Calculated properties

Sm3SbO3 (space group C2/m, monoclinic), T/K = 600 by r2SCAN meta-GGA → lattice thermal conductivity (a) 1.2 W/(m K), lattice thermal conductivity (b) 2.0 W/(m K), lattice thermal conductivity (c) 1.1 W/(m K)